Compound, Space group, Case, Functional, Remark, Result
KBaYWO6, F-43m, -, PET-OMAD-S (machine-learned potential), -, lowest optical phonon frequency at Γ (imaginary shown as negative) 43.67 cm^-1
hexagonal cesium tetragermanate, #176, -, DFT-r2SCAN, -, electron effective mass in the ab plane 0.43 m_e; electron mass parallel to the c-axis 0.32 m_e
monoclinic WVP4, #8, -, DFT-r2SCAN, -, electronic density of states at the Fermi level N(E_F) 0.32 per eV per atom
orthorhombic PdRhYLa, #38, -, PET-OMat-S (machine-learned potential), -, polycrystalline shear modulus in the Voigt-Reuss-Hill approximation 22.00 GPa; Hill-averaged Young's modulus 60.26 GPa; Poisson's ratio (Voigt–Reuss–Hill average) 0.369; longitudinal wave velocity of the polycrystalline aggregate 3.694 km/s; aggregate shear-wave velocity V_S 1.681 km/s; θ_D from elastic constants 197.5 K
Ta2Nb, P-3m1, -, DFT-r2SCAN, -, reflectance at 450 nm 46 %; reflectance at 550 nm 43 %; reflectance at 633 nm 52 %; reflectance at 650 nm 56 %
tetragonal Tl3CuSb2Te2, #115, same cell size and shape as CuIn3Sb2Te2, PET-OMAD-S (machine-learned potential), -, lowest optical phonon frequency at Γ (imaginary shown as negative) 18.87 cm^-1
tetragonal Mn4ZnMgS8, #119, -, DFT-r2SCAN, -, volume scaling exponent of the magnetic moment 0.39; inverse volume compressibility 77.0 GPa
"non-crystalline Zr–Al–O (18.2 at.% Zr, 18.2 at.% Al and 63.6 at.% O)", -, "magnesium replacing aluminum, averaged over sites, E_F = E_VBM, μ_Mg from hcp Mg and μ_Al from fcc Al", DFT-r2SCAN, the same calculation in HSE06 failed its lab check; a learned potential made the glass, ΔE_f (charge state 0) 3.23 eV; ΔE_f (charge state -1) 3.55 eV